1. intermetallic Ta₅NbRu₆ [Immm]: r2SCAN resistivity times mean free path along worst axis 22.0 ×10⁻¹⁶ Ω m²